Computed values

[r2SCAN meta-GGA] MoAlSi [Fdd2, #43]: reflection dip wavelength λ_dip = 390 nm, reflectance at the dip = 40 %
[r2SCAN+rVV10 with HSE06 band edges] Fm-3m Na2Te(110) on Pm-3m BaSnO3(110): VBO (Na2Te − BaSnO3) = 2.03 eV, CBO (Na2Te − BaSnO3) = 2.17 eV
[DFT (PBEsol)] Na2HgSiSe4 [I-42m, #121]: volume = 23.4 Å3/atom
[DFT (PBEsol)] Ni6Zn2Ge, slab model of the (10-10) surface, thickness ≈ 12 Å, indices referred to the ordered cell, Pd substituted for the outermost Ni: near-Fermi-level density of states (DOS, window half-width ≈ 0.2 eV) = 0.718 states/eV per atom
[DFT (PBEsol)] YAu3Ga2 [C2/m, #12], (001) surface, 12.7 Å thick: workfunction = 3.95 eV
[AM05] ZnSn4SeTe4 [I4mm, #107]: E_f = -0.25 eV/atom
[r2SCAN meta-GGA] Co5Al [C2/m, #12]: Co 3d PDOS at EF (states/eV/Co atom) = 0.89, Al 3p PDOS at EF (states/eV/Al atom) = 0.22
[r2SCAN+U] NaFeAs2O7 [C2]: energy separation to the next valence band of the same spin = 0.02 eV
[r2SCAN+rVV10] C13H14BrCuN3O6 [P-1]: E_f = -0.27 eV/atom
[PET-OMat-S (machine-learned potential)] Ta2AlC [R3m, #160], in the unit cell of Ta2InC: lowest q = 0 optical phonon frequency ν_opt (minus sign if imaginary) = 114.1 cm^-1
[r2SCAN meta-GGA] Na2CeS3 [C2/m]: main component Vzz of the EFG tensor at Ce = 3.98 ×10²¹ V/m², ηQ(Ce) = 0.22
[r2SCAN meta-GGA] Y4CuZn2Al [R-3m, #166]: absorption cross section per unit volume of a small sphere in water from 400 to 700 nm = 15 μm²/μm³, absorption cross section per unit volume of a small sphere in water from 700 to 1350 nm = 7.0 μm²/μm³
[r2SCAN+rVV10] NbSe2Cl2 [P-1, #2], at T = 600 K: frequency at 50% cumulative lattice thermal conductivity for 100 nm grains = 45 cm^-1, frequency at 90% cumulative lattice thermal conductivity for 100 nm grains = 87 cm^-1
[rev-vdW-DF2] 1T-PdSe2 (remark: doubtful): Fermi-surface average of vF = 5.322 10⁵ m/s
[r2SCAN meta-GGA] La6BO6N3 [Cmcm] (remark: has imaginary modes; without LO-TO splitting): highest-frequency Γ mode without LO–TO splitting = 1114 cm^-1
[r2SCAN+rVV10] MgCdSn2P4 [I-4, #82] (remark: without LO-TO splitting): highest-frequency Γ mode without LO–TO splitting = 369 cm^-1
[r2SCAN+U] K3Ni2F7 [I4/mmm], at 300 K: third- to second-order force ratio F3/F2 in percent at classical thermal displacements = 23, percent of heat-carrying phonon scattering due to four-phonon processes = 18, Wigner coherence term as a percentage of total κL = 14
[r2SCAN meta-GGA] Hf3Pd [P4/mmm]: n(Hf 5d) per atom summed over filled states = 3.0, band center ε_5d − EF of occupied Hf states = -1.69 eV, n(Pd 4d) per atom summed over filled states = 9.2, band center ε_4d − EF of occupied Pd states = -3.89 eV
[r2SCAN+rVV10] HoAu3Ga7 [R-3c, #167], (01-12) surface: specific surface energy = 1.29 J/m^2
[HSE06 hybrid DFT] Ga5N2As3 [R3m, #160], in the unit cell of Ga5N2P3: theoretical band-gap energy = 0.00 eV
[r2SCAN meta-GGA] Mn5Al2B2 [Cmce, #64] (remark: metallic, and in good metals electrons carry most of the heat): K/μ = 1.34, P-wave velocity VP = 6.57 km s⁻¹, sound velocity vT (shear mode) = 4.02 km s⁻¹, mean sound velocity vm = 4.44 km s⁻¹, Debye temperature = 587 K, glass limit of κ_lat = 1.6 W m-1 K-1
[HSE06 hybrid DFT] LaAgTiO4 [P4/nmm, #129]: clamped-ion dielectric permittivity ε(∞) = 4.75, n = 2.18, birefringence magnitude = 0.035, sub-gap reflectivity R = 0.138, αel = 12.4 Å³ per formula unit
[DFT (PBEsol)] Ta3Mo5 [Im-3m, #229]: near-Fermi-level density of states (DOS, window half-width ≈ 0.2 eV) = 0.497 states/eV per atom, Voigt–Reuss–Hill shear modulus = 101.0 GPa, Hill Young's modulus EH = 267.8 GPa, C11 = 443.1 GPa, C12 = 162.6 GPa, C44 = 80.89 GPa
[HSE06 hybrid DFT] KBa2CoO4 [I4/mmm, #139]: theoretical band-gap energy = 3.47 eV
[r2SCAN meta-GGA] Ba3Ni2O5 [Cmmm, #65]: theoretical band-gap energy = 0.00 eV
[r2SCAN+rVV10] hexagonal K3Sb (0001)/tetragonal CuInSe2 (103): separation work = 0.891 J/m^2, closest atomic contact across the interface = 2.68 Å, potential step due to the interface dipole = -3.27 eV
[r2SCAN+U] BaCoV2O8 [P-3, #147]: Ba-projected mean phonon frequency = 82 cm^-1, Co-projected mean phonon frequency = 343 cm^-1, V-projected mean phonon frequency = 405 cm^-1, O-projected mean phonon frequency = 437 cm^-1
[rVV10] SiSe2F5 [C2/m, #12], [100]–[010] shear strain: +0.75% (remark: without LO-TO splitting): highest-frequency Γ mode without LO–TO splitting = 780 cm^-1
[HSE06 hybrid DFT] CoPtTaO6 [P42nm, #102]: theoretical band-gap energy = 2.65 eV
[r2SCAN+rVV10 with HSE06 band edges] chalcopyrite-ordered InGaAs2, Mg on the Ga site (MgGa): (0/-1) thermodynamic transition level above the valence band edge = 0.02 eV, (0/-1) thermodynamic transition level below the conduction band edge = 0.84 eV
[MACE-MPA-0 (machine-learned potential)] Ti5MoCo4 [P4/mmm, #123], Zr on the Ti site (ZrTi) (site 2 of 3), on 1 of 20 sublattice sites: substitution energy E_sub = 0.39 eV
[r2SCAN meta-GGA] CrCoNi [Imm2, #44]: Drude plasma frequency = 2.88 eV, square root of the mean-square Fermi velocity = 2.09 ×10⁵ m/s, λ × ρ0 = 13.7 ×10⁻¹⁶ Ω m², smallest principal plasma frequency = 2.36 eV, maximum plasma frequency = 3.28 eV, resistivity scaling figure of merit ρλ for the best axis = 11.1 ×10⁻¹⁶ Ω m²